crystal	space group	method	result
orthorhombic Te2S4	Cmc2_1, #36	rev-vdW-DF2	cell volume (Z = 4) 626.6 Å³
γ-TiCu	P4/nmm	EAM (force field)	volume of the unit cell 59.38 Å³; number of atoms in the cell 4
trigonal Hf2SiO6	P312, #149	r2SCAN	unit-cell volume 96.93 Å³; number of formula units Z 1
orthorhombic disilicon dinitride oxide	Cmc2_1, #36	r2SCAN	unit cell volume 237.4 Å³; number of formula units Z 4
orthorhombic KAs	Cmcm, #63	LDA	unit cell volume (Z = 4) 234.3 Å³
monoclinic lithium iron dioxide	C2/m, #12	r2SCAN+U	unit cell volume (24 atoms) 217.7 Å³
tetragonal Na2Li4VSbS8	P-42m, #111	r2SCAN+rVV10	unit-cell volume (Z = 1) 345.6 Å³
monoclinic lithium orthoantimonate	P2/c, #13	r2SCAN	volume of the conventional unit cell (16 atoms) 150.7 Å³
tetragonal LaRh2Si2	I4/mmm, #139	PET-OMAD-S (machine-learned potential)	cell volume V 171.3 Å³; number of atoms in the cell 10; volume per atom 17.13 Å³
triclinic Li3CaC2	P-1, #2	r2SCAN	cell volume 193.0 Å³; number of formula units Z 2
rhombohedral RbBiOTe	R3m, #160	r2SCAN	volume of the unit cell (hexagonal axes) 326.5 Å³; number of formula units Z 3; volume per atom 27.20 Å³
BaPbC4N4S4	C2	SevenNet-l3i5 (machine-learned potential)	unit-cell volume (Z = 2) 608.9 Å³
CsCl-type LiAg	Pm-3m	r2SCAN	volume of the unit cell 30.85 Å³; number of atoms in the cell 2
trigonal PbMg2Se2Te	P3m1, #156	r2SCAN	volume of the conventional unit cell (6 atoms) 151.1 Å³
cubic Mn3Co20B6	Fm-3m, #225	PBE	unit-cell volume (116 atoms) 1137 Å³
cubic Cs2KYCl6	Fm-3m, #225	optB88-vdW	volume of the conventional unit cell (Z = 4) 1364 Å³